First-principles data

MoCaO4 [I4_1/amd], valence-band holes by r2SCAN with spin–orbit coupling (remark: The holes are so heavy that they may hop rather than move in bands, which the calculation assumes) → maximum S²σ/τ at room temperature 20 ×10¹⁰ W/(m K² s), maximum S²σ/τ at 600 K 34 ×10¹⁰ W/(m K² s), maximum S²σ/τ at 900 K 38 ×10¹⁰ W/(m K² s)
Al3SmPb2O8 [Pn-3m], Tl-on-Pb substitution, in the growth regime where the defect forms most readily by r2SCAN with HSE06 band edges (remark: further charges may be stable; The perfect crystal gains by a distortion that a defect or a carrier set off in another calculation, so it is probably unstable at 0 K, and these numbers are for the undistorted form) → formation energy with the Fermi level at midgap 0.19 eV
Cd5OTe4 [I-4m2] by DFT (PBEsol) → formation energy per atom -0.4 eV per atom
orthorhombic WTe2 by r2SCAN with spin–orbit coupling (remark: The undoped crystal's own electrons and holes change the coefficient by 10 μV/K or more up to 10²⁰ per cm³ at 300 K, up to 10²¹ at 600 K and up to 10²¹ at 900 K, and the second set's often at heavier doping and lower temperature too. Those values, of which some even have their sign reversed, hang on the overlap, and on giving electrons and holes the same relaxation time. r2SCAN can close a real gap. HSE06 gives these bands no gap) → ni(300 K) 8.1e+19 per cm³, ni(600 K) 1.7e+20 per cm³, ni(900 K) 2.9e+20 per cm³
Al2MgGeN4 [I-42m] by DFT (PBEsol) → magnetization M 0.0 Bohr magnetons per atom
AlHo2 [Pnma] by r2SCAN meta-GGA → ε2^inter(0.5 eV) 53, ε2^inter(0.75 eV) 41, ε2^inter(1 eV) 35, ε2^inter(1.25 eV) 34, ε2^inter(1.5 eV) 25, ε2^inter(2 eV) 18
BaB2O3(OH)2 [P2/c] by r2SCAN meta-GGA → E_above_hull 0.0 meV/atom, E_coh per atom 5.71 eV per atom, D_calc 4.05 g/cm³ [lab value: BaB2O3(OH)2 (phase not stated): density = 3.3 g/cm³ (298 K)]
SnY4Te4 [C2/m], valence-band holes by r2SCAN with spin–orbit coupling (remark: The undoped crystal's own electrons and holes change the coefficient by 10 μV/K or more up to 10²⁰ per cm³ at 300 K, up to 10²⁰ at 600 K and up to 10²⁰ at 900 K, and the second set's often at heavier doping and lower temperature too. Those values, of which some even have their sign reversed, hang on the overlap, and on giving electrons and holes the same relaxation time. r2SCAN can close a real gap. HSE06 gives these bands no gap) → Seebeck coefficient S at T = 600 K and doping concentration 1e+18 cm⁻³ -46 uV/K, Seebeck coefficient S at T = 600 K and doping concentration 1e+19 cm⁻³ -44 uV/K, Seebeck coefficient S at T = 600 K and doping concentration 1e+20 cm⁻³ -23 uV/K, Seebeck coefficient S at T = 600 K and doping concentration 1e+21 cm⁻³ 34 uV/K
Co2La2Cl [P-6m2] by r2SCAN meta-GGA → saturation magnetization 0.25 T, spin polarisation at the Fermi level -48 %
Al2SiO [I-42d] by r2SCAN meta-GGA → formation energy per atom -1.0 eV per atom
C6H8Li2O4 [P-1] by r2SCAN+rVV10 → formation energy per atom -0.8 eV per atom
Ru2CaSiC [Cmcm] by r2SCAN meta-GGA → ⟨V_Bader⟩(Ca) 12.2 Å^3, ⟨V_Bader⟩(Ru) 18.0 Å^3, ⟨V_Bader⟩(Si) 14.4 Å^3, ⟨V_Bader⟩(C) 13.0 Å^3
Sc6TeO12 [R-3], Sc vacancy, in the growth regime where the defect forms most readily by r2SCAN with HSE06 band edges (remark: further charges may be stable) → defect formation energy ΔHD,q (q = -3, EF = EV) 11.11 eV
ScGe2 [Cmcm], +1.12% shear strain between [100] and [001] by PET-MAD-S 1.6 (machine-learned potential) → total energy per atom referenced to zero strain 0.532 meV/atom, shearing stress 0.818 GPa
Ga2MnMg [P4/mmm] by r2SCAN meta-GGA → DOS at EF 0.27 per eV per atom
MoAs2S [C2/m] by r2SCAN meta-GGA → L* value 73, redness (a*) -2, b* coordinate in CIELAB colour space 0.00, CIELAB chroma 2
Bi2Pb3Te6 [Fddd] by r2SCAN+rVV10 → shear modulus μ 23 GPa, tensile modulus 57 GPa
Rb3SbO4 [I-42m] by r2SCAN+rVV10 → hole effective mass in the ab plane 8.4 m0, c-axis hole mass mh,c 3.5 m0
InCuZr4C2 [P-6m2] by r2SCAN meta-GGA → plasma energy ħω_p 2.91 eV, √⟨v_F²⟩ 2.92 ×10⁵ m/s, ρλ 21.2 ×10⁻¹⁶ Ω m², ħω_p,min 1.51 eV, highest plasma frequency ωp in any direction 3.40 eV, product of resistivity and electron mean free path along the most favourable axis 16.5 ×10⁻¹⁶ Ω m²
Sr3Ag2Mg2P4 [P-3m1], +2% biaxial strain in the (10-10) plane, other dimensions held by PET-OMAD-S (machine-learned potential) → lowest optical-branch frequency at the BZ center (negative for an imaginary mode) 51.24 cm⁻¹
Np2CsF8 [C2/m] by r2SCAN+U → theoretical VBM-to-CBM gap of the insulating spin channel 6.73 eV
Cr3W [P4/mmm] by r2SCAN meta-GGA → 5d orbital population per W atom (occupied states) 5.0, EF-referenced center of mass of the occupied W 5d partial DOS -2.91 eV, 3d orbital population per Cr atom (occupied states) 5.1, EF-referenced center of mass of the occupied Cr 3d partial DOS -2.41 eV
NiCo2Y3 [P4/mmm] by r2SCAN meta-GGA → ε2^inter(0.5 eV) 19, ε2^inter(0.75 eV) 16, ε2^inter(1 eV) 14, ε2^inter(1.25 eV) 19, ε2^inter(1.5 eV) 19, ε2^inter(2 eV) 17
2H delafossite InCuO2, Cr-on-Cu substitution by r2SCAN with HSE06 band edges → number of unpaired electrons in the +1 charge state 4, number of unpaired electrons in the 0 charge state 5